Calculated properties

[r2SCAN+rVV10] C11H11ClN2O2S in #2: modulus of rigidity = 5.0 GPa, Young's modulus (Y) = 13.2 GPa, Poisson's ratio = 0.32, ρ_calc = 1.58 g cm⁻³, bulk modulus = 11.2 GPa, Ranganathan–Ostoja-Starzewski anisotropy index = 4.6
[DFT-r2SCAN] AcAgOSe in #129, +1.5% biaxial strain in the (110) plane: relative change in the (110) interplanar spacing = -1.080 %
[DFT-PBEsol] ordered PbS0.8Te0.2 in #156: cell volume per atom = 34.1 Å³/atom
[DFT-r2SCAN] SiO2 in #13: valence-band separation E_v1 − E_v2 = 0.00 eV
[DFT-r2SCAN] Sc3MoRu4 in #166: reflectivity at 450 nm = 57 %, reflectivity at 550 nm = 59 %, reflectivity at 633 nm = 60 %, reflectivity at 650 nm = 60 %
[DFT-r2SCAN] Ba4ZrO6 in #167: average net Bader charge per Ba atom = 1.52 e, average net Bader charge per Zr atom = 2.54 e, average net Bader charge per O atom = -1.43 e
[DFT-PBEsol] chalcopyrite CuInS2 in I-42d: unit cell dimension a = 5.484 Å, length of lattice vector c = 11.05 Å, ρ_calc = 4.845 g cm⁻³, average nearest-neighbour interatomic distance = 2.334 Å, average distance from S to its 4 nearest neighbors = 2.385 Å; vs lab value: a = 5.528, c = 11.08 Å (chalcopyrite, 298 K), density 4.75 g/cm³ (chalcopyrite)
[DFT-r2SCAN] K2RhO2F in P-3m1: lowest Γ-point phonon frequency excluding acoustic modes (imaginary reported as negative) = 103.7 cm⁻¹, relative permittivity ε_r (electronic contribution, averaged over directions) = 4.505, zero-frequency electronic refractive index (directional average) = 2.123, Δn (n_e − n_o) = -0.624
[DD-RSH-CAM] h-BN in P63/mmc, Li on B's site: trap level E_t − E_v (0/-1) = 3.20 eV, trap depth E_c − E_t (0/-1) = 3.54 eV
[DFT-r2SCAN] K2Na4Co2O5 in #136: mean atomic spin moment of cobalt including its induced spin density = 2.87 Bohr magnetons
[DFT-r2SCAN] Ca6PdAu5 in #65: elastic stiffness C11 = 89.2 GPa, elastic stiffness C12 = 37.4 GPa, elastic stiffness C13 = 44.3 GPa, elastic stiffness C22 = 87.6 GPa, elastic stiffness C23 = 44.1 GPa, elastic stiffness C33 = 80.6 GPa
[r2SCAN+U] La2FeGaO6 in #14, at 600 K: cutoff frequency for 50% of the phonon heat transport = 55 cm⁻¹, cutoff frequency for 90% of the phonon heat transport = 275 cm⁻¹